Calculations on Na2SnGeBr6 (R3) with HSE06 (remark: doubtful: the cell's symmetry or starting geometry may have kept it from a lower structure; without LO-TO splitting) yield a top optical phonon of 162 cm-1.
Calculations on CaAgCdSi2 (I-4m2) with HSE06 (remark: without LO-TO splitting) yield a top optical phonon of 472 cm-1.
With SevenNet-0 (machine-learned potential), we obtain for TiTaMn4 (F-43m) (remark: without LO-TO splitting) a top optical phonon of 286 cm-1.
Calculations on ordered In0.5Al0.5P0.5As0.5 (Pmm2) (uniaxially strained by -0.75% along [001]) with PBEsol (remark: without LO-TO splitting) yield a top optical phonon of 403 cm-1.